Simulation summary

Hf3Ti3GaSb2 in P-62m / DFT-r2SCAN / permittivity at 633 nm (ε1) 0.04 / permittivity at 633 nm (ε2) 19
monolayer WSSe (Se side down) on Mg(0001) / r2SCAN+rVV10 / unrelaxed work of separation 0.386 J/m² / spacing 2.94 Å / work function of the contact 3.92 eV / change of vacuum level on adding the sheet 0.748 eV
Sn2C7Si in Cm / DFT-r2SCAN / density of states within about 0.2 eV of the Fermi level 0.020 states/eV per atom
CuPuBr6 in C2/m / r2SCAN+U+rVV10 / volume 30.4 Å³/atom
Ba12Rh5Ag in C2/m / r2SCAN+rVV10 / resistivity times mean free path along worst axis 39.7 ×10⁻¹⁶ Ω m²
NaSn2As2 in R-3m / r2SCAN+rVV10 / band centre from the Fermi level (filled shells, As 4p) -2.42 eV
MnCr2S4 in C2/m, T = 600 K / DFT-r2SCAN / median free path (heat carriers) 9.9 nm / median speed (heat carriers) 3.0 km/s / median lifetime (heat carriers) 3.3 ps
Pt2FeGa in I4/mmm / DFT-r2SCAN / net magnetic moment 0.87 μB/atom
a-Si-K-Na-O (cation ratio Si:K:Na = 54:30:16) / r2SCAN+rVV10 (remark: a learned potential made the glass; the cells have voids) / harmonic heat capacity (100 K) 0.359 J/(g K) / harmonic heat capacity (150 K) 0.501 J/(g K) / harmonic heat capacity (200 K) 0.609 J/(g K) / harmonic heat capacity (250 K) 0.694 J/(g K) / harmonic heat capacity (300 K) 0.764 J/(g K) / harmonic heat capacity (400 K) 0.866 J/(g K)
ordered Ba0.2Sr0.8S in Immm, T = 300 K / r2SCAN+rVV10 / frequency below which heat is carried (50%) 49 cm-1 / frequency below which heat is carried (90%) 127 cm-1
CrFe2AlC in P4/mmm / DFT-r2SCAN / absorption of a small sphere in water (400 to 700 nm) 15 μm²/μm³ / absorption of a small sphere in water (700 to 1350 nm) 5.5 μm²/μm³
ScSb3S6 in P2_1/m / r2SCAN and r2SCAN+rVV10 / static dielectric constant 38.9
bixbyite In2O3, diffusion of interstitial antimony, 5+ charge state / RPA+ on r2SCAN's orbitals (remark: In r2SCAN a form with the displaced host atom further from the guest, or the host further rearranged, lies up to 1.4 eV below the lowest compact form; this method missed its lab check) / migration barrier (in all three dimensions) 1.75 eV
PuFeAl2 in Cmcm / DFT-r2SCAN / shear modulus 56 GPa / Young's modulus 138 GPa
HgO in C2/c, point defect Ag_Hg, 1 out of 18 / vdW-DF-C09 / net spin moment of the cell 1 μB / largest spin moment on one atom 0.352 μB
PbPd2Pa2S6 in P-1 / r2SCAN+SOC / valence spin splitting 0.00 meV / valence spin splitting coefficient α 0.00 eV Å / conduction spin splitting 0.00 meV / conduction spin splitting coefficient α 0.00 eV Å